Computed values

Q: What does r2SCAN meta-GGA give for LuNbOs₂ (P4/mmm)?
A: The average Bader charge of Lu is 1.52 e, the average Bader charge of Nb is 1.43 e and the average Bader charge of Os is -1.48 e.

Task: estimate the r2SCAN meta-GGA result for ordered NiIn₀.₅Ga₀.₅ (P6₃/mmc).
Answer: average Bader charge of Ni -0.39 e, average Bader charge of In 0.52 e and average Bader charge of Ga 0.26 e

Task: estimate the r2SCAN meta-GGA result for Th₃Ir₂Ge₄ (C2/m).
Answer: average Bader charge of Th 1.86 e, average Bader charge of Ir -1.57 e and average Bader charge of Ge -0.61 e

Task: estimate the r2SCAN meta-GGA result for Ag₃PS₃ (P2₁/c).
Answer: average Bader charge of Ag 0.39 e, average Bader charge of P 0.89 e and average Bader charge of S -0.69 e

Task: estimate the r2SCAN meta-GGA result for Cr4ZnC2As (P-6m2).
Answer: average Bader charge of Cr 1.10 e, average Bader charge of Zn -0.41 e, average Bader charge of C -1.59 e and average Bader charge of As -0.79 e

Q: What does r2SCAN meta-GGA give for SnGeSiO₆ (P312)?
A: The average Bader charge of Sn is 2.66 e, the average Bader charge of Ge is 2.59 e, the average Bader charge of Si is 3.33 e and the average Bader charge of O is -1.43 e.

Task: estimate the r2SCAN meta-GGA result for YAgSi (Pnma).
Answer: average Bader charge of Y 1.68 e, average Bader charge of Ag -0.54 e and average Bader charge of Si -1.13 e

Q: What does r2SCAN+rVV10 give for Li₃AgTh₂Te₆ (C2/m)?
A: The average Bader charge of Li is 0.90 e, the average Bader charge of Ag is 0.30 e, the average Bader charge of Th is 2.05 e and the average Bader charge of Te is -1.18 e.

Task: estimate the r2SCAN meta-GGA result for Na₂Sc₃Cl₈ (Cm).
Answer: average Bader charge of Na 0.89 e, average Bader charge of Sc 1.59 e and average Bader charge of Cl -0.82 e

Q: What does r2SCAN meta-GGA give for La₃Ga₄Cl (I4/mcm)?
A: The average Bader charge of La is 1.43 e, the average Bader charge of Ga is -0.85 e and the average Bader charge of Cl is -0.91 e.

Task: estimate the r2SCAN meta-GGA result for ZnIn₂Sn (P4/mmm).
Answer: average Bader charge of Zn -0.02 e, average Bader charge of In 0.07 e and average Bader charge of Sn -0.13 e

Task: estimate the r2SCAN+rVV10 result for BaLaPt₂Sb₂ (P3̄m1).
Answer: average Bader charge of Ba 1.33 e, average Bader charge of La 1.71 e, average Bader charge of Pt -1.19 e and average Bader charge of Sb -0.33 e

Q: What does r2SCAN meta-GGA give for SrCaGaSi (Amm2)?
A: The average Bader charge of Sr is 1.32 e, the average Bader charge of Ca is 1.35 e, the average Bader charge of Ga is -1.13 e and the average Bader charge of Si is -1.54 e.

Q: What does r2SCAN+rVV10 give for C₁₁H₁₄N₂O₇S (P2₁)?
A: The average Bader charge of C is 0.58 e, the average Bader charge of H is 0.17 e, the average Bader charge of O is -1.24 e, the average Bader charge of N is -1.32 e and the average Bader charge of S is 2.61 e.

Task: estimate the r2SCAN+rVV10 result for Rb2KTl3Cl6 (C2/m).
Answer: average Bader charge of Rb 0.85 e, average Bader charge of K 0.85 e, average Bader charge of Tl 0.73 e and average Bader charge of Cl -0.79 e

Task: estimate the r2SCAN meta-GGA result for LaMnSbO (P4/nmm).
Answer: average Bader charge of La 2.01 e, average Bader charge of Mn 0.64 e, average Bader charge of Sb -1.28 e and average Bader charge of O -1.36 e

Task: estimate the r2SCAN meta-GGA result for SrZrO3 (P4/mbm).
Answer: average Bader charge of Sr 1.63 e, average Bader charge of Zr 2.65 e and average Bader charge of O -1.43 e

Task: estimate the r2SCAN meta-GGA result for Hf3NbZn12 (P4/mmm).
Answer: average Bader charge of Hf 1.37 e, average Bader charge of Nb 0.81 e and average Bader charge of Zn -0.41 e

Task: estimate the r2SCAN meta-GGA result for Y2Zn2GeSi (Pmmn).
Answer: average Bader charge of Y 1.67 e, average Bader charge of Zn -0.51 e, average Bader charge of Ge -1.24 e and average Bader charge of Si -1.09 e

Q: What does r2SCAN meta-GGA give for ScZnAl (Immm)?
A: The average Bader charge of Sc is 1.43 e, the average Bader charge of Zn is -1.30 e and the average Bader charge of Al is -0.13 e.

Task: estimate the r2SCAN+U result for MgZn₂Cr₃O₈ (R3̄m).
Answer: average Bader charge of Mg 1.75 e, average Bader charge of Zn 1.35 e, average Bader charge of Cr 1.93 e and average Bader charge of O -1.28 e

Q: What does r2SCAN meta-GGA give for Mg₂Ir₂Sn (Immm)?
A: The average Bader charge of Mg is 1.61 e, the average Bader charge of Ir is -1.81 e and the average Bader charge of Sn is 0.40 e.

Q: What does r2SCAN+rVV10 give for La₆AsSe₃S₂ (C2/m)?
A: The average Bader charge of La is 1.57 e, the average Bader charge of As is -1.81 e, the average Bader charge of Se is -1.47 e and the average Bader charge of S is -1.60 e.

Task: estimate the r2SCAN meta-GGA result for La3IrZn3 (C2/m).
Answer: average Bader charge of La 1.21 e, average Bader charge of Ir -1.62 e and average Bader charge of Zn -0.67 e